Calculated properties

At the DFT (r2SCAN) level, a neutral O vacancy (V<sub>O</sub>) in Ruddlesden–Popper Sr<sub>3</sub>Ru<sub>2</sub>O<sub>7</sub> [I4/mmm, #139] (Wyckoff position 8g (0, 0.5, 0.1), O-rich limit) shows a formation enthalpy of 3.53 eV.
According to SevenNet-l3i5 (machine-learned potential), a neutral La vacancy (V<sub>La</sub>) (next to 8 La and 4 Y) in La-Y-Al compound La<sub>6</sub>YAl [P4/mmm, #123] (pure-element reservoirs, 32-atom supercell) has a formation enthalpy of 0.83 eV.
According to DFT (PBEsol), a neutral F vacancy (V<sub>F</sub>) (next to 1 Mg and 1 Mn) in MgMn<sub>2</sub>P<sub>2</sub>O<sub>8</sub>F<sub>2</sub> [P1, #1] (pure-element reservoirs, 30-atom supercell) has a formation enthalpy of 4.18 eV.
According to OFR2, a neutral N vacancy (V<sub>N</sub>) in Zr<sub>4</sub>C<sub>2</sub>NO [R-3m, #166] (pure-element reservoirs, 32-atom supercell) (remark: doubtful: it includes the strain energy of another functional's geometry) has a formation enthalpy of 3.34 eV.